DFT results

Ge₅Mn₁₂ (space group R32)
functional: r2SCAN+DMFT at 600 K with a fixed double counting, paramagnetic
calculated paramagnetic-phase band gap from dynamical mean-field theory: 0.0 eV
max. local √⟨m_z²⟩ (DMFT): 3.54 μB
maximum single-axis long-lived local moment of the paramagnetic phase from DMFT: 3.31 μB

MnRu₃ (space group P6₃/mmc)
functional: PBEsol+DMFT at 600 K with a fixed double counting, paramagnetic
calculated paramagnetic-phase band gap from dynamical mean-field theory: 0.0 eV
m*/m_DFT from DMFT: 1.58
linear specific-heat coefficient γ (DMFT, per f.u.): 15.6 mJ/(mol K²)
max. local √⟨m_z²⟩ (DMFT): 2.42 μB
maximum single-axis long-lived local moment of the paramagnetic phase from DMFT: 0.98 μB

BCMn₃ (space group Cmcm), double counting: fixed, bands: pbesol, kelvin: 600
functional: PBEsol+DMFT at 600 K with a fixed double counting, paramagnetic
calculated paramagnetic-phase band gap from dynamical mean-field theory: 0.0 eV
m*/m_DFT from DMFT: 3.65
linear specific-heat coefficient γ (DMFT, per f.u.): 70.0 mJ/(mol K²)
maximum single-axis long-lived local moment of the paramagnetic phase from DMFT: 1.73 μB
max. local √⟨m_z²⟩ (DMFT): 2.54 μB

V3Al2C (space group P4132)
functional: PBEsol+DMFT at 600 K with a fixed double counting, paramagnetic
calculated paramagnetic-phase band gap from dynamical mean-field theory: 0.0 eV
m*/m_DFT from DMFT: 1.20
linear specific-heat coefficient γ (DMFT, per f.u.): 8.7 mJ/(mol K²)
max. local √⟨m_z²⟩ (DMFT): 1.81 μB
maximum single-axis long-lived local moment of the paramagnetic phase from DMFT: 0.10 μB

Al₄Fe₃Mn (space group P4/mmm), double counting: fixed, kelvin: 600
functional: r2SCAN+DMFT at 600 K with a fixed double counting, paramagnetic
calculated paramagnetic-phase band gap from dynamical mean-field theory: 0.0 eV
max. local √⟨m_z²⟩ (DMFT): 2.71 μB

CaTi2O4 (space group Cmcm), u: 6.5, double counting: following, bands: pbesol, kelvin: 600
functional: PBEsol+DMFT at 600 K with U = 6.5 eV, paramagnetic
calculated paramagnetic-phase band gap from dynamical mean-field theory: 0.0 eV
m*/m_DFT from DMFT: 3.08
linear specific-heat coefficient γ (DMFT, per f.u.): 35.1 mJ/(mol K²)
maximum single-axis long-lived local moment of the paramagnetic phase from DMFT: 0.60 μB
max. local √⟨m_z²⟩ (DMFT): 1.32 μB

FeGaIr₂ (space group Cmcm), double counting: fixed, kelvin: 600
functional: r2SCAN+DMFT at 600 K with a fixed double counting, paramagnetic
calculated paramagnetic-phase band gap from dynamical mean-field theory: 0.0 eV

Ta3V5Ru16ZnSi7 (space group I-4m2), double counting: fixed, bands: r2scan, kelvin: 600
functional: r2SCAN+DMFT at 600 K with a fixed double counting, paramagnetic
calculated paramagnetic-phase band gap from dynamical mean-field theory: 0.0 eV
maximum single-axis long-lived local moment of the paramagnetic phase from DMFT: 0.92 μB
max. local √⟨m_z²⟩ (DMFT): 1.96 μB

N₃VZr₂ (space group Immm), j: 0.2, double counting: fixed, bands: pbesol, kelvin: 600
functional: PBEsol+DMFT at 600 K with J = 0.2 eV and a fixed double counting, paramagnetic
calculated paramagnetic-phase band gap from dynamical mean-field theory: 0.0 eV
m*/m_DFT from DMFT: 1.47
linear specific-heat coefficient γ (DMFT, per f.u.): 11.8 mJ/(mol K²)
maximum single-axis long-lived local moment of the paramagnetic phase from DMFT: 0.50 μB
max. local √⟨m_z²⟩ (DMFT): 1.64 μB

Hf2Co2Ni5 (space group C2/m)
functional: r2SCAN+DMFT at 600 K with a fixed double counting, paramagnetic
calculated paramagnetic-phase band gap from dynamical mean-field theory: 0.0 eV
m*/m_DFT from DMFT: 1.50
linear specific-heat coefficient γ (DMFT, per f.u.): 31.0 mJ/(mol K²)
max. local √⟨m_z²⟩ (DMFT): 1.44 μB
maximum single-axis long-lived local moment of the paramagnetic phase from DMFT: 0.38 μB

MoFeSi (space group Pnma), double counting: fixed, bands: r2scan, kelvin: 600
functional: r2SCAN+DMFT at 600 K with a fixed double counting, paramagnetic
calculated paramagnetic-phase band gap from dynamical mean-field theory: 0.0 eV
maximum single-axis long-lived local moment of the paramagnetic phase from DMFT: 0.79 μB

C₂CrMg₂N₂Th (space group P6₃/mmc), double counting: fixed, bands: r2scan, kelvin: 600
functional: r2SCAN+DMFT at 600 K with a fixed double counting, paramagnetic
calculated paramagnetic-phase band gap from dynamical mean-field theory: 0.0 eV
maximum single-axis long-lived local moment of the paramagnetic phase from DMFT: 1.05 μB
max. local √⟨m_z²⟩ (DMFT): 2.11 μB